Simulation summary

Q: What does PBE+D3(BJ) give for Al6In2Te2Se3S3 in P3m1?
A: The conventional cell volume is 413.8 Å³ and the number of atoms in the cell is 16.

Task: estimate the r2SCAN meta-GGA result for HfSeTe in I212121.
Answer: conventional cell volume (Z = 4) 451.0 Å³

Task: estimate the PET-OMat-S (machine-learned potential) result for Ir3PtAl4 in Pmmm.
Answer: conventional cell volume 111.9 Å³ and number of atoms in the cell 8

Q: What does DFT (PBEsol) give for MgZnHg2STe3 in Amm2?
A: The conventional cell volume is 480.7 Å³, the number of formula units Z is 2 and the volume per atom is 30.05 Å³.

Task: estimate the PET-MAD-S 1.6 (machine-learned potential) result for PbZnSeTe in R3m.
Answer: conventional cell volume (hexagonal axes) 348.7 Å³ and number of atoms in the cell 12

Q: What does HSE06 hybrid DFT give for Ta2TiNb12 in I4/m?
A: The conventional cell volume is 534.0 Å³ and the number of formula units Z is 2.

Task: estimate the MACE-MPA-0 (machine-learned potential) result for PdAl in P213.
Answer: conventional cell volume 117.0 Å³ and number of formula units Z 4

Task: estimate the r2SCAN+rVV10 result for Cs5Bi2Sb2 in C2/m.
Answer: conventional cell volume 836.6 Å³ and number of formula units Z 2

Q: What does PET-OMat-S (machine-learned potential) give for Pd3Sb in Pm-3m?
A: The conventional cell volume (4 atoms) is 66.65 Å³.

Q: What does r2SCAN meta-GGA give for tetragonal YOF in P4/nmm?
A: The conventional cell volume (6 atoms) is 82.14 Å³ and the volume per atom is 13.69 Å³.

Task: estimate the r2SCAN meta-GGA result for V2NH in P-3m1.
Answer: conventional cell volume (Z = 1) 32.68 Å³

Q: What does r2SCAN meta-GGA give for Mg3VRh4 in Im-3m?
A: The conventional cell volume is 226.9 Å³ and the number of formula units Z is 2.

Q: What does r2SCAN meta-GGA give for Pd4Zn5 in I4/mmm?
A: The conventional cell volume is 257.4 Å³ and the number of formula units Z is 2.

Q: What does r2SCAN meta-GGA give for Mg3ZnSeS3 in Cm?
A: The conventional cell volume is 362.5 Å³ and the number of formula units Z is 2.

Q: What does r2SCAN meta-GGA give for Ca3Rh4P4 in I-43m?
A: The conventional cell volume (Z = 2) is 393.8 Å³.

Task: estimate the DFT-LDA result for CdVBiO6 in P-1.
Answer: conventional cell volume (18 atoms) 232.9 Å³

Q: What does r2SCAN meta-GGA give for Tl2UO4 in Cmce?
A: The conventional cell volume (Z = 4) is 531.4 Å³.

Task: estimate the HSE06 hybrid DFT result for BaMg2Ag3 in P6/mmm.
Answer: conventional cell volume (Z = 1) 148.1 Å³

Task: estimate the HSE06 hybrid DFT result for Ti2AuC in R-3m.
Answer: conventional cell volume (hexagonal axes, Z = 3) 165.0 Å³ and volume per atom 13.75 Å³

Task: estimate the SCAN+rVV10 result for SnWS4 in Cm.
Answer: conventional cell volume 250.9 Å³ and number of atoms in the cell 12

Q: What does HSE06 hybrid DFT give for RhBO3 in R-3c?
A: The conventional cell volume (hexagonal axes, Z = 6) is 267.0 Å³.

Q: What does PET-OMat-S (machine-learned potential) give for Fe3CoPt3Ni5 in Pmm2?
A: The conventional cell volume is 148.6 Å³ and the number of atoms in the cell is 12.

Task: estimate the DFT (PBEsol) result for Co3Ir2Si5 in P4/mmm.
Answer: conventional cell volume 114.9 Å³, number of formula units Z 1 and volume per atom 11.49 Å³

Task: estimate the r2SCAN meta-GGA result for NaYSiSe4 in Ama2.
Answer: conventional cell volume (Z = 4) 720.7 Å³

Q: What does r2SCAN meta-GGA give for TaMnIrAl in F-43m?
A: The conventional cell volume (16 atoms) is 224.6 Å³.

Q: What does r2SCAN meta-GGA give for Zr3Ti3Ge2As in P-62m?
A: The conventional cell volume (9 atoms) is 161.5 Å³.

Q: What does r2SCAN meta-GGA give for CuGaW2O8 in C2/c?
A: The conventional cell volume (48 atoms) is 514.6 Å³.

Task: estimate the PET-OMat-S (machine-learned potential) result for SnGeS2 in Cm.
Answer: conventional cell volume 187.1 Å³ and number of formula units Z 2

Task: estimate the r2SCAN+rVV10 result for TiSn2S4 in Pbam.
Answer: conventional cell volume 346.4 Å³ and number of atoms in the cell 14

Task: estimate the r2SCAN+D3(BJ) result for TaS2 in R-3m.
Answer: conventional cell volume (hexagonal axes) 178.0 Å³ and number of atoms in the cell 9

Task: estimate the B3PW91 result for Ga4Al2As5Sb in P3m1.
Answer: conventional cell volume 288.9 Å³ and number of formula units Z 1

Q: What does rVV10 give for Li2ReI6 in P-31m (remark: not the ground state)?
A: The conventional cell volume (9 atoms) is 295.2 Å³.